Computed values

formula	symmetry	method	electrons per atom (filled shells, N 2p)	band centre from the valence band top (filled shells, N 2p) [eV]
C14H26N2O8	C2	r2SCAN+rVV10	3.9	-6.57